Simulation summary

- Mn<sub>3</sub>IrP (P-4m2): GGA-PBE unit cell volume (Z = 1) 80.11 Å³
- Nb2Mn3Si (P63/mmc): r²SCAN conventional cell volume 162.3 Å³, number of atoms in the cell 12
- Ta<sub>2</sub>GaSi (R3m): TM cell volume (hexagonal axes) 205.4 Å³, number of formula units Z 3, volume per atom 17.11 Å³
- TiS<sub>2</sub>I<sub>2</sub> (C2/m): rVV10 volume of the unit cell 581.8 Å³, number of formula units Z 4, volume per atom 29.09 Å³
- InSn<sub>7</sub> (I-42m): r²SCAN cell volume 440.8 Å³, number of atoms in the cell 16
- IrNb<sub>3</sub>S<sub>6</sub> (P6<sub>3</sub>22): r²SCAN cell volume V 346.6 Å³, number of atoms in the cell 20
- C40 niobium disilicide: HISS volume of the unit cell (Z = 3) 128.4 Å³
- Cd<sub>3</sub>STe<sub>2</sub> (P3m1): Stillinger-Weber (force field) unit cell volume 184.3 Å³, number of formula units Z 1